First-principles data

Ag2 Hg1 Se2 Si1 Te2 in C2, #5, element: Ag | the filling of voids (r2SCAN) | number of Ag atoms inserted per formula unit 2